Calculated properties

DFT-r2SCAN predicts that MnPt3 (No. 139) has a nearest-neighbour spacing d(Pt–Pt) of 2.76 Å and a NN Mn–Pt separation of 2.77 Å.

DFT-r2SCAN predicts that the (101) surface plane of Nb2Ni (No. 140) (11.4 Å film) has a mean nearest-neighbour distance of 2.528 Å, a film thickness (nucleus to nucleus) of 9.875 Å and a closest atom–atom distance of 2.411 Å.

r²SCAN+rVV10 predicts that silver selenate (011) on a VFeSb(110) substrate has an interface separation energy of 3.32 J/m2, a minimum interfacial distance of 1.71 Å and an interface dipole of 1.87 eV.

r²SCAN+rVV10 gives tetragonal hafnium oxide (001) on a scandium nitride (100) substrate an interface separation energy of 1.87 J/m2, a minimum interfacial distance of 2.05 Å and an interface dipole of 1.80 eV.

Measurements on InN (P63mc) find a band gap of 0.7 eV (300 K, direct). r²SCAN with spin–orbit coupling predicts that wurtzite InN has a r2SCAN band gap with spin-orbit coupling of 0.07 eV.

DFT-r2SCAN gives Zr2NiPdCu2Al2 (No. 115) a G-modulus of 42.5 GPa, an E of 117 GPa, a Poisson's ratio σ of 0.37, a theoretical density of 7.25 g/cm³, a K of 152 GPa and a universal anisotropy factor A_U of 0.26.

HISS predicts that VCu3 (P63/mmc) (remark: not the ground state) has a mean atomic volume of 13.4 Å³ per atom.

SCAN predicts that PbCd2Se2Te (No. 156) has a density of states within about 0.2 eV of the Fermi energy of 0.053 states/eV per atom.

DFT-r2SCAN gives K4IBrCl2F4 (No. 38) (-1.5% biaxial strain in the (001) plane) a strain energy per atom of 1.157 meV per atom and a direction-averaged in-plane stress σ_ip (positive for tension) of -0.477 GPa.

DFT-r2SCAN gives ErPt4In (No. 216) (remark: 4f moments left out) a net magnetic moment μ of 0.00 μB per atom.

DFT-r2SCAN predicts that BeZnGe2As4 (No. 82) has a G-modulus of 50.6 GPa, an E of 123 GPa, a Poisson's ratio σ of 0.22, a theoretical density of 5.10 g/cm³, a K of 73.3 GPa and a universal anisotropy factor A_U of 0.38.

In the lab, AgInSe2 (I-42d) shows a band gap of 1.18 eV. DFT-HSE06 predicts that AgInSe2 (No. 160) has a computed band gap of 0.00 eV.